First-principles data

## Sn3Ge4Si5 (Cm)
DFT (LDA) results
DOS within ~0.4 eV of EF: 0.118 states/eV per atom

## Sn4NiLi4O12 (P2_1)
DFT-r2SCAN results
mass per unit volume: 5.47 g/cm³
signed distance to the hull of all other phases (positive above): 62 meV atom⁻¹
cohesive energy: 4.57 eV atom⁻¹

## InTe (P-3m1)
AFQMC results
cohesive energy: 2.912 eV atom⁻¹

## NiTa2O6 (Pbcn)
r²SCAN+U shifted to the HSE06 gap results
photon energy at which the direct absorption coefficient reaches 1 μm⁻¹: 5.06 eV
theoretical E_onset − Eg: 0.39 eV
photon energy at which the direct absorption coefficient reaches 10 μm⁻¹: 5.29 eV
direct contribution to the absorption coefficient at 589 nm: 0.00 per μm
theoretical maximum power conversion efficiency of a 0.5 μm thick solar cell from direct absorption: 0.0 %